Simulation summary

tetragonal Co2ZrSi2 [I4/mmm, #139] was studied in DFT (PBEsol), where its volume equals 13.2 Å³ per atom.
LaY2ScSe6 [R3] was studied in r2SCAN+rVV10, where its computed band gap equals 2.20 eV.
orthorhombic Mg3HfPt4 [Pmma, #51] was studied in DFT (r2SCAN), where its states at the Fermi level equals 0.25 per eV per atom.
Within DFT (r2SCAN), tetragonal Pd9In2Te [P4/mmm, #123] is found to have a resistivity times mean free path along worst axis of 35.7 ×10⁻¹⁶ Ω m².
F on O's site next to N on O's site in β-Ga2O3 [C2/m] was studied in hybrid DFT (HSE06), where its net spin moment (charge +2) equals 0 μB, its net spin moment (charge +1) equals 1 μB and its net spin moment (charge 0) equals 0 μB.
rhombohedral PuHBr2 [R3m, #160] was studied in r2SCAN+rVV10, where its nearest neighbours (Pu–H) equals 2.27 Å and its nearest neighbours (Pu–Br) equals 2.99 Å.
CaZn5 [Pnma] was studied in DFT (r2SCAN), where its resistivity times mean free path along worst axis equals 26.8 ×10⁻¹⁶ Ω m².
Zr3GeO [Cmcm] was studied in DFT (r2SCAN), where its field gradient Vzz (Ge) equals 2.65 ×10²¹ V/m², its field gradient's asymmetry (Ge) equals 0.22, its quadrupole coupling size (Ge) equals 12.6 MHz, its highest NQR line (Ge) equals 2.09 MHz, its field gradient Vzz (O) equals 2.63 ×10²¹ V/m² and its field gradient's asymmetry (O) equals 0.15.
Within DFT (r2SCAN), Hg2MoWO8 [C2] is found to have an energy of formation of -1.64 eV per atom.
Within optB88-vdW, cubic In4BiSb3 [P-43m, #215] is found to have a lowest optical phonon at the zone centre (negative if imaginary) of 21.89 cm⁻¹.
YbAu2 [I4/mmm] was studied in DFT (r2SCAN), where its mean Bader charge (Yb) equals 1.53 e and its mean Bader charge (Au) equals -0.77 e.
Within DFT (r2SCAN), tetragonal SrLaSn2 [P4/mmm, #123] is found to have an electrons per atom (filled shells, La 5d) of 2.1, a band centre from the Fermi level (filled shells, La 5d) of -2.17 eV, an electrons per atom (filled shells, La 4f) of 0.2, a band centre from the Fermi level (filled shells, La 4f) of -1.18 eV, an electrons per atom (filled shells, Sn 5s) of 1.6 and a band centre from the Fermi level (filled shells, Sn 5s) of -7.10 eV.